1. monoclinic ordered In₀.₇₅Al₀.₂₅N [Cm, #8]: r2SCAN distance to the next valence band 0.05 eV
2. RhSi3As2 [P1]: r2SCAN distance to the next valence band 0.45 eV
3. K3LiAs2O7 [C2221]: r2SCAN distance to the next valence band 0.00 eV
4. hexagonal BaCuAs [P-6m2, #187]: r²SCAN+rVV10 distance to the next valence band 0.00 eV
5. orthorhombic NaTlSiO₄ [Pnma, #62]: r2SCAN distance to the next valence band 0.00 eV
6. orthorhombic Na₃GaP₂ [Ibam, #72]: r2SCAN distance to the next valence band 0.01 eV
7. orthorhombic NaAgSe [Pnma, #62]: r2SCAN distance to the next valence band 0.06 eV
8. C4H12CaO10 [P-1]: r²SCAN+rVV10 distance to the next valence band 0.03 eV
9. CsTl2TmCl6 [R3]: r²SCAN+rVV10 distance to the next valence band 0.17 eV
10. Hg2TeO3 [Pma2]: r²SCAN+rVV10 distance to the next valence band 0.42 eV
11. Sr8AgBi5 [I-4]: r²SCAN+rVV10 distance to the next valence band 0.00 eV
12. triclinic C₁₀H₁₂Nd₂O₁₄ [P-1, #2]: r²SCAN+rVV10 distance to the next valence band 0.34 eV
13. cubic ordered KBr₀.₇₅Cl₀.₂₅ [Pm-3m, #221]: r²SCAN+rVV10 distance to the next valence band 0.00 eV
14. monoclinic Ba₆Te₃Se₂S [C2/m, #12]: r²SCAN+rVV10 distance to the next valence band 0.00 eV
15. C6H10Ag2I2N2S2 [P-1]: r²SCAN+rVV10 distance to the next valence band 0.13 eV
16. ScVNi2Sn2 [Pmn21]: r2SCAN distance to the next valence band 0.00 eV
17. tetragonal AgAlSiSe₄ [I-4, #82]: r²SCAN+rVV10 distance to the next valence band 0.31 eV
18. monoclinic Sr₂Sb₂O₂S₃ [C2/m, #12]: r2SCAN distance to the next valence band 1.65 eV
19. C8H22N2O7 [P21]: r²SCAN+rVV10 distance to the next valence band 0.00 eV
20. C3H10N2TeZn [Pbcm]: r²SCAN+rVV10 distance to the next valence band 0.00 eV
21. trigonal SmYGeBr₂ [P3m1, #156]: r²SCAN+rVV10 distance to the next valence band 0.00 eV
22. C6H8AgIN2 [P-1]: r²SCAN+rVV10 distance to the next valence band 0.20 eV
23. monoclinic Sm₂O₃ [C2/m, #12]: r2SCAN distance to the next valence band 0.00 eV
24. rhombohedral KTlAl₂Cl₈ [R-3, #148]: r²SCAN+rVV10 distance to the next valence band 0.00 eV